Compound	Space group	Theory	Result
SrMgInAl2	Imm2, orthorhombic	DFT-r2SCAN	cell volume (Z = 2) 248.5 Å³; volume per atom 24.85 Å³
BeMoO4	I-4, tetragonal	DFT-r2SCAN	cell volume 229.8 Å³; number of formula units Z 2
MnPt(CN)3	C2/m, monoclinic	DFT-PBEsol	cell volume (32 atoms) 468.5 Å³
Co2PtAl4	R-3m, rhombohedral	EAM (force field)	cell volume (hexagonal axes, 21 atoms) 290.6 Å³
Hf2CoRu3Si4	C222, orthorhombic	DFT-PBE	cell volume 300.6 Å³; number of atoms in the cell 20
LiCa2NS	P4/mmm	PET-MAD-S 1.6+D3(BJ) (machine-learned potential)	cell volume 86.27 Å³; number of atoms in the cell 5
V2MoRu	Fm-3m, cubic	DFT-PBEsol	cell volume 216.1 Å³; number of formula units Z 4
GeTi2O6	C222, orthorhombic	rigid-ion Morse (force field)	cell volume (18 atoms) 332.5 Å³
Nb3CoNi7	Cm, monoclinic	MACE-MPA-0 (machine-learned potential)	cell volume 279.7 Å³; number of formula units Z 2; volume per atom 12.71 Å³
C10H6Br4Cl2HgN2	P-4b2	r2SCAN+rVV10	cell volume 755.0 Å³; number of formula units Z 2
Sn3Ge3N8	R-3m, rhombohedral	DFT-r2SCAN	cell volume (hexagonal axes) 485.1 Å³; number of atoms in the cell 42; volume per atom 11.55 Å³
BaSr3Au4Sn2	C2	DFT-PBEsol	cell volume 547.6 Å³; number of atoms in the cell 20